First-principles data

Task: estimate the HSE06 result for a vacant As site in AsGa (remark: v_As can rearrange into a lower defect; shallow levels aren't counted).
Answer: maximum stable defect charge q 3 e and min. stable charge state -1 e

Q: What does HSE06 give for Li on the Be site in bromellite (BeO) (remark: shallow levels aren't counted)?
A: The maximum stable defect charge q is 1 e and the min. stable charge state is -1 e.

Q: What does HSE06 give for Bi on Si's site next to a vacancy of Si in diamond cubic Si [Fd-3m] (remark: shallow levels aren't counted)?
A: The maximum stable defect charge q is 1 e and the min. stable charge state is -1 e.

Task: estimate the HSE06 result for C on O's site next to Zn on Ga's site in β-Ga2O3 [C2/m] (remark: the host may rearrange around C_O–Zn_Ga(+5); C_O–Zn_Ga(+5) may not be converged; shallow levels aren't counted).
Answer: maximum stable defect charge q 5 e